At the DFT (PBEsol) level, Mg3Y3PtCuAl (space group P-6) shows a conventional cell volume of 194.5 Å³, a number of formula units Z of 1 and a volume per atom of 21.61 Å³.
According to DFT (r2SCAN), AgCaGaLa (space group F4̄3m, No. 216) has a unit cell volume of 417.8 Å³ and a number of atoms in the cell of 16.